Calculated properties

| formula | space group | functional | remark | magnetic moment [μB per formula unit] |
|---|---|---|---|---|
| Cu2Zn3O4 | I-42m | DFT (r2SCAN) | - | 0.00 |
| MoAgSi2 | P4mm | DFT (r2SCAN) | the magnetic order is undecided | 0.22 |
| Hf2SnV2Te10 | P-3m1 | PBEsol+SOC | another spin order may be lower | 2.66 |
| AgSeS2 | P2/c | DFT-PBE | - | 0.00 |
| Cs$_{3}$Fe$_{2}$S$_{4}$ | Pnma | r2SCAN+rVV10 | - | 0.00 |
| RbRuF6 | R-3m | AM05 | other calculations of this phase find no net moment | 3.00 |
| Ru$_{2}$PoTe$_{3}$ | R$\bar{3}$ | r2SCAN+rVV10 | - | 0.00 |
| Zr$_{2}$FeBiTe$_{2}$ | P$\bar{4}$m2 | DFT (LDA) | another spin order may be lower | 2.03 |
| La$_{2}$TeS$_{2}$ | Pnma | HSE06+D3 | - | 0.00 |
| La$_{2}$NiPtO$_{6}$ | P2$_{1}$/c | DFT-PBEsol | other calculations of this phase find no net moment | 2.0 |
| ScCo$_{2}$Zr | Fm$\bar{3}$m | HSE03 | - | 1.20 |
| CsNaV$_{2}$O$_{6}$ | C2/c | DFT (r2SCAN) | - | 0.00 |
| CoFe$_{3}$ | P4/mmm | PW91 | - | 9.32 |
| tungsten(VI) oxytetrafluoride | I4 | r2SCAN+rVV10 | - | 0.00 |
| VP$_{4}$O$_{12}$ | C2/m | r2SCAN+U | - | 1.00 |
| Sr$_{3}$CaSn$_{2}$ | P4$_{2}$/mcm | DFT (r2SCAN) | - | 0.00 |
| KLiF$_{2}$ | I4$_{1}$/amd | hybrid DFT (HSE06) | - | 0.00 |
| K$_{2}$CoF$_{2}$Br$_{2}$ | C2/m | HISS | - | 3.00 |
| manganese monoselenide | R$\bar{3}$m | DFT-PBEsol | - | 0.00 |
| Cs$_{2}$FeSe$_{2}$O$_{6}$ | R$\bar{3}$m | B3LYP | another spin order may be lower | 4.00 |
| Li$_{2}$CuAs | P6$_{3}$/mmc | DFT (r2SCAN) | - | 0.00 |
| CrIrAl$_{2}$ | Fm$\bar{3}$m | PBEsol+SOC | - | 2.8 |
| PtPdLa2O5 | P2/m, monoclinic | DFT (r2SCAN) | - | 0.00 |
| CoNi$_{2}$Pd | R$\bar{3}$m | r2SCAN+rVV10 | another spin order may be lower | 3.69 |